Task: estimate the MACE-MPA-0 (machine-learned potential) result for La₂Y₂Sb₃Bi (space group I4/mmm).
Answer: conventional cell volume 530.1 Å³, number of formula units Z 2 and volume per atom 33.13 Å³

Task: estimate the DFT-PBE result for Rb2LiYF6 (space group Fm-3m).
Answer: volume of the conventional unit cell 658.0 Å³ and number of atoms in the cell 40